Simulation summary

With GFN1-xTB (tight binding), we obtain for Si2GeC in P3m1 a volume of the unit cell of 66.46 Å³ and a number of atoms in the cell of 4.
Calculations on InAsF6 in R-3 with r²SCAN yield a conventional cell volume (hexagonal axes) of 356.7 Å³ and a number of formula units Z of 3.
With r2SCAN+rVV10, we obtain for Al(N3)Cl2 in C2/m a unit cell volume (24 atoms) of 421.2 Å³.
With HSE06, we obtain for Ga2Al2P3As in P3m1 a unit-cell volume of 168.5 Å³ and a number of atoms in the cell of 8.
With PBE, we obtain for K2MgF4 in I4/mmm a volume of the conventional unit cell (Z = 2) of 216.8 Å³ and a volume per atom of 15.48 Å³.
Calculations on CaIr2As2 in I4/mmm with PET-MAD-S 1.6 (machine-learned potential) yield a unit-cell volume (10 atoms) of 188.6 Å³ and a volume per atom of 18.86 Å³.
With r²SCAN, we obtain for PdAu2In in I-4m2 a unit-cell volume of 139.7 Å³ and a number of formula units Z of 2.
Calculations on Pd2PtZn2O8 in C2/m with PBEsol yield a volume of the unit cell (Z = 2) of 294.9 Å³.
With optB86b-vdW, we obtain for W2Co in Fmmm a conventional cell volume (Z = 4) of 167.8 Å³.
Calculations on SnGe in P2_1 with r2SCAN+D3(BJ)-ATM yield a volume of the unit cell of 306.1 Å³ and a number of atoms in the cell of 12.
Calculations on RhPd3Pt3 in R-3 with r²SCAN yield a cell volume (hexagonal axes, 42 atoms) of 629.2 Å³.
Calculations on bcc elemental rubidium with SevenNet-0 (machine-learned potential) (remark: doubtful: the result may have an error that comes from the set-up or the analysis) yield a cell volume V of 204.9 Å³ and a number of atoms in the cell of 2.
With PBEsol, we obtain for TiTaNb2N4 in R-3m a unit cell volume (hexagonal axes) of 245.2 Å³ and a number of formula units Z of 3.
Calculations on GeP2 (germanium diphosphide) in Pbam with r²SCAN yield a unit cell volume of 543.4 Å³ and a number of formula units Z of 8.
With r2SCAN+rVV10, we obtain for PbCuSF in P4/nmm a unit cell volume of 134.4 Å³ and a number of atoms in the cell of 8.
Calculations on RbSn2As2 in R-3m with r2SCAN+rVV10 yield a volume of the conventional unit cell (hexagonal axes, Z = 3) of 436.5 Å³.
Calculations on spinel magnesium indate with r²SCAN yield a conventional cell volume (Z = 8) of 715.6 Å³.
Calculations on La2CdThO6 in R-3m with HSE06 yield a unit cell volume (hexagonal axes, 30 atoms) of 522.3 Å³.
Calculations on GaSe2 in Fdd2 with r²SCAN yield a volume of the conventional unit cell (24 atoms) of 597.4 Å³.
Calculations on Li3Cr2Zn3 in P4mm with PBE yield a volume of the unit cell of 126.5 Å³ and a number of formula units Z of 1.
Calculations on Na2RuNbO6 in C2/m with r2SCAN+rVV10 yield a cell volume (Z = 2) of 225.0 Å³ and a volume per atom of 11.25 Å³.
With HSE06+D3, we obtain for olivine cadmium orthogermanate a cell volume of 377.2 Å³ and a number of atoms in the cell of 28.
Calculations on Lu3SbO7 in P-1 with r²SCAN yield a volume of the unit cell of 278.3 Å³ and a number of atoms in the cell of 22.
Calculations on La2O2(O2) in C2/m with r2SCANh yield a volume of the unit cell (Z = 2) of 185.3 Å³.